Simulation summary

Within r2SCAN+rVV10 shifted to the HSE06 gap, triclinic RbSeS₂ (P1) is found to have a computed absorption onset relative to the band gap of 0.02 eV, an energy at which direct absorption first reaches 10 per micrometre of 2.15 eV and a η_max of an ideal 0.5 μm thick solar cell (direct transitions only) of 22.1 %.
MnPSe3 (R-3) was studied in r2SCAN+rVV10 shifted to the HSE06 gap, where its computed absorption onset relative to the band gap equals 0.04 eV, its energy at which direct absorption first reaches 10 per micrometre equals 3.01 eV, its α_dir(589 nm) equals 0.00 per μm and its η_max of an ideal 0.5 μm thick solar cell (direct transitions only) equals 12.9 %.
Within r2SCAN+rVV10 shifted to the HSE06 gap, monoclinic BaFe₂Se₃ (Pm) is found to have a computed absorption onset relative to the band gap of 0.03 eV, an energy at which direct absorption first reaches 10 per micrometre of 2.19 eV, an α_dir(589 nm) of 2.3 per μm and a η_max of an ideal 0.5 μm thick solar cell (direct transitions only) of 21.9 %.
trigonal BaRuIrO₆ (P312) was studied in r2SCAN shifted to the HSE06 gap, where its computed absorption onset relative to the band gap equals 0.24 eV, its energy at which direct absorption first reaches 10 per micrometre equals 2.11 eV, its α_dir(589 nm) equals 9.4 per μm and its η_max of an ideal 0.5 μm thick solar cell (direct transitions only) equals 21.1 %.
trigonal NaLaNiH₆ (P3m1) was studied in r2SCAN shifted to the HSE06 gap, where its computed absorption onset relative to the band gap equals 0.14 eV, its energy at which direct absorption first reaches 10 per micrometre equals 2.07 eV, its α_dir(589 nm) equals 19 per μm and its η_max of an ideal 0.5 μm thick solar cell (direct transitions only) equals 20.7 %.
rhombohedral Ba₂AgN (R3m) was studied in r2SCAN+rVV10 shifted to the HSE06 gap, where its computed absorption onset relative to the band gap equals 0.22 eV, its energy at which direct absorption first reaches 10 per micrometre equals 1.31 eV, its α_dir(589 nm) equals 32 per μm and its η_max of an ideal 0.5 μm thick solar cell (direct transitions only) equals 22.5 %.
Within r2SCAN shifted to the HSE06 gap, tetragonal Nb₄Rh₅Bi₅ (I4̄) is found to have a computed absorption onset relative to the band gap of 0.45 eV, an energy at which direct absorption first reaches 10 per micrometre of 1.81 eV, an α_dir(589 nm) of 40 per μm and a η_max of an ideal 0.5 μm thick solar cell (direct transitions only) of 19.8 %.
monoclinic Tl₃Bi₂SbSe₆ (C2/m) was studied in r2SCAN+rVV10 shifted to the HSE06 gap, where its computed absorption onset relative to the band gap equals 0.47 eV, its energy at which direct absorption first reaches 10 per micrometre equals 1.56 eV, its α_dir(589 nm) equals 28 per μm and its η_max of an ideal 0.5 μm thick solar cell (direct transitions only) equals 4.4 %.